Q: What does MACE-MPA-0 (machine-learned potential) give for Sc2CSb (space group P63/mmc)?
A: The unit cell volume (8 atoms) is 146.2 Å³.

Q: What does PET-MAD-S 1.6 (machine-learned potential) give for tetragonal TaW6 (space group I4/mmm)?
A: The conventional cell volume is 226.7 Å³ and the number of atoms in the cell is 14.

Q: What does MACE-MPA-0 (machine-learned potential) give for cubic AgF6NiRb2 (space group Fm-3m)?
A: The conventional cell volume is 644.0 Å³, the number of atoms in the cell is 40 and the volume per atom is 16.10 Å³.

Q: What does r²SCAN+rVV10 give for monoclinic H2KPSe2 (space group C2/c)?
A: The unit cell volume is 601.2 Å³ and the number of formula units Z is 4.

Task: estimate the DFT (PBEsol) result for monoclinic Pb3Se2Te (space group P2_1/m).
Answer: unit-cell volume 359.9 Å³ and number of atoms in the cell 12

Task: estimate the DFT (r2SCAN) result for tetragonal CuIn2LiSe4 (space group I-4).
Answer: unit-cell volume (16 atoms) 405.1 Å³ and volume per atom 25.32 Å³

Q: What does r²SCAN+rVV10 give for monoclinic GeN4SnZn2 (space group Pc)?
A: The unit cell volume is 196.5 Å³ and the number of formula units Z is 2.

Task: estimate the DFT (r2SCAN) result for Sc2OsIr (space group P4/mmm).
Answer: volume of the conventional unit cell (4 atoms) 65.84 Å³ and volume per atom 16.46 Å³

Q: What does DFT (r2SCAN) give for orthorhombic Ce2S5U (space group Pnma)?
A: The unit cell volume (Z = 4) is 739.2 Å³.

Q: What does LAK give for KAg2SbS4 (space group I-42m)?
A: The conventional cell volume is 429.1 Å³ and the number of formula units Z is 2.

Q: What does PET-OMat-S (machine-learned potential) give for tetragonal AuBaIn2Si (space group I4mm)?
A: The cell volume V (10 atoms) is 259.9 Å³.

Task: estimate the HSEsol result for Nb3InN (space group Cmcm).
Answer: unit-cell volume (Z = 4) 309.8 Å³

Q: What does hybrid DFT (HSE06) give for orthorhombic sodium molybdate (Na2MoO4) (space group Fddd)?
A: The unit cell volume is 860.2 Å³ and the number of formula units Z is 8.

Task: estimate the PET-OMat-S (machine-learned potential) result for Cu5Al3 (space group P3m1).
Answer: volume of the conventional unit cell (Z = 1) 106.2 Å³

Task: estimate the DFT (r2SCAN) result for tetragonal Fe3Rh (space group P4/mmm).
Answer: conventional cell volume (4 atoms) 50.28 Å³ and volume per atom 12.57 Å³

Task: estimate the r²SCAN+rVV10 result for CuV13Mo14O77 (space group P1).
Answer: unit cell volume (105 atoms) 1406 Å³

Task: estimate the r²SCAN-L result for cubic LiSe2 (space group Pa-3).
Answer: volume of the unit cell (12 atoms) 261.8 Å³

Q: What does HSE06+D3 give for triclinic C6H8I4Hg2N2 (space group P-1)?
A: The unit-cell volume is 413.6 Å³, the number of atoms in the cell is 22 and the volume per atom is 18.80 Å³.

Task: estimate the DFT (r2SCAN) result for orthorhombic Ir5MnTa2 (space group Amm2).
Answer: volume of the unit cell 238.1 Å³, number of formula units Z 2 and volume per atom 14.88 Å³

Q: What does rVV10 give for WHfTe4 (space group Cm)?
A: The unit cell volume (12 atoms) is 337.8 Å³.

Task: estimate the DFT (PBEsol) result for orthorhombic AlGaSe4Sr (space group Ama2).
Answer: cell volume (28 atoms) 729.0 Å³

Task: estimate the DFT (r2SCAN) result for tetragonal CoGeZr (space group P4/nmm).
Answer: volume of the unit cell (Z = 2) 95.64 Å³

Q: What does DFT (r2SCAN) give for tetragonal Fe3Li8Pd9 (space group P4/mmm)?
A: The volume of the unit cell is 258.2 Å³ and the number of atoms in the cell is 20.

Task: estimate the DFT (r2SCAN) result for cubic perovskite BaNbO3 (space group Pm-3m).
Answer: volume of the unit cell (Z = 1) 68.89 Å³

Q: What does AM05+U give for shandite (Ni3Pb2S2)?
A: The volume of the conventional unit cell (hexagonal axes, 21 atoms) is 339.8 Å³ and the volume per atom is 16.18 Å³.

Q: What does r²SCAN+rVV10 give for tetragonal La2NiS5Zn (space group I4/mmm)?
A: The unit cell volume (36 atoms) is 709.9 Å³.

Task: estimate the hybrid DFT (HSE06) result for CaCo2Ga2 (space group Fddd).
Answer: unit cell volume 680.4 Å³ and number of formula units Z 8

Task: estimate the SevenNet-l3i5 (machine-learned potential) result for orthorhombic Co2Ge3RhSc3 (space group Amm2).
Answer: cell volume V (18 atoms) 284.8 Å³

Q: What does rev-vdW-DF2 give for monoclinic HfNa2O4Sn (space group Cm)?
A: The cell volume is 249.6 Å³ and the number of atoms in the cell is 16.

Q: What does PET-OMAD-S (machine-learned potential) give for orthorhombic GaIn3P4 (space group Pmmm)?
A: The cell volume (8 atoms) is 160.2 Å³.

Q: What does PET-MAD-S 1.6 (machine-learned potential) give for tetragonal O6SnSr2Ti (space group P4/mmm)?
A: The cell volume V is 126.8 Å³ and the number of atoms in the cell is 10.

Q: What does DFT (r2SCAN) give for tetragonal CuIn2PSe2 (space group I-4m2)?
A: The volume of the unit cell is 299.8 Å³ and the number of formula units Z is 2.